Computed values

According to DFT-r2SCAN, Tl₂SnSb (P4/nmm) has a volumetric mass density of 8.97 g/cc, an energy above the lowest-energy combination of other phases of 126 meV/atom and a DOS at the Fermi level of 0.61 per eV per atom.